First-principles data

| formula | space group | theory | result |
|---|---|---|---|
| Ge₃SbTe₆ | P2₁/m, No. 11 | r2SCAN+rVV10 | average Ge Bader charge 0.40 e; average Sb Bader charge 0.48 e; average Te Bader charge -0.28 e |
| YPtAl | Pnma | r²SCAN | average Y Bader charge 1.71 e; average Pt Bader charge -3.19 e; average Al Bader charge 1.48 e |
| LiNiGeO₄ | Imma, No. 74 | r2SCAN+U | average Li Bader charge 0.90 e; average Ni Bader charge 1.45 e; average Ge Bader charge 2.50 e; average O Bader charge -1.21 e |
| Sr₃Ag₃Au₈ | Immm, No. 71 | r²SCAN | average Sr Bader charge 1.48 e; average Ag Bader charge 0.01 e; average Au Bader charge -0.56 e |
| KIn₅I₆ | C2/m, No. 12 | r2SCAN+rVV10 | average K Bader charge 0.82 e; average In Bader charge 0.63 e; average I Bader charge -0.66 e |
| MgAg₂In | Fm3̄m, No. 225 | r²SCAN | average Mg Bader charge 1.59 e; average Ag Bader charge -0.81 e; average In Bader charge 0.03 e |
| YIn₂F₄ | I4/mmm, No. 139 | r²SCAN | average Y Bader charge 2.42 e; average In Bader charge 0.41 e; average F Bader charge -0.81 e |
| CaY₅Pd₆ | Immm, No. 71 | r²SCAN | average Ca Bader charge 1.33 e; average Y Bader charge 1.65 e; average Pd Bader charge -1.60 e |